When Mo₃SnN in Pm-3m, no. 221 is calculated with r2SCAN, the permittivity at 633 nm (ε1) is -9.2 and the permittivity at 633 nm (ε2) is 35.

When La₂Ni₃As in Fmmm, no. 69 is calculated with r2SCAN, the permittivity at 633 nm (ε1) is -6.0 and the permittivity at 633 nm (ε2) is 20.

When Ni₃Si₂ in Fdd2, no. 43 is calculated with r2SCAN, the permittivity at 633 nm (ε1) is 0.11 and the permittivity at 633 nm (ε2) is 21.

We ran r2SCAN on CsCl-type LaAg in Pm-3m and found that its permittivity at 633 nm (ε1) is -2.6 and its permittivity at 633 nm (ε2) is 12.

We ran r2SCAN on Cu3Ge in Imm2 and found that its permittivity at 633 nm (ε1) is -14 and its permittivity at 633 nm (ε2) is 23.

We ran r2SCAN on WPt₁₂Cu₃ in P4/mmm, no. 123 and found that its permittivity at 633 nm (ε1) is -16 and its permittivity at 633 nm (ε2) is 25.

When Hf₂Ni₂Sn in P4₂/mnm, no. 136 is calculated with r2SCAN, the permittivity at 633 nm (ε1) is 4.9 and the permittivity at 633 nm (ε2) is 26.

When Nb₃VB₇ in Cmcm, no. 63 is calculated with r2SCAN, the permittivity at 633 nm (ε1) is -4.1 and the permittivity at 633 nm (ε2) is 23.

We ran r2SCAN on YPdAs₂ in P4/nmm, no. 129 and found that its permittivity at 633 nm (ε1) is -3.2 and its permittivity at 633 nm (ε2) is 7.0.

We ran r2SCAN on La₂RuP in Amm2, no. 38 and found that its permittivity at 633 nm (ε1) is 1.8 and its permittivity at 633 nm (ε2) is 22.

When La₃Cu₂Ga in Cmmm, no. 65 is calculated with r2SCAN, the permittivity at 633 nm (ε1) is -4.3 and the permittivity at 633 nm (ε2) is 20.

When YAgO in P4/nmm, no. 129 is calculated with r2SCAN, the permittivity at 633 nm (ε1) is -0.37 and the permittivity at 633 nm (ε2) is 6.9.